With PET-OMAD-S (machine-learned potential), we obtain for CsLaSeTe [R3m, #160] a lowest ω_opt(Γ) (< 0 if imaginary) of 51.83 cm^-1, a Tr(κ_L)/3 at 300 K of 1.328 W/m-K, a phonon thermal conductivity κ_ph in the plane normal to c at 300 K of 1.371 W/m-K, a c-axis phonon thermal conductivity κ_ph at T = 300 K of 1.243 W/m-K and a κ_l,avg (300 K, no isotope scattering) of 1.332 W/m-K.
Calculations on IrRh [P-6m2] with DFT-PBEsol yield a lowest ω_opt(Γ) (< 0 if imaginary) of 146.7 cm^-1, a phonon-limited in-plane resistivity ρ_ab at 300 K of 10.37 μΩ cm, a c-axis resistivity due to electron-phonon scattering at 300 K of 7.594 μΩ cm, a λ of 0.505 and an electron MFP at 300 K of 5.006 nm.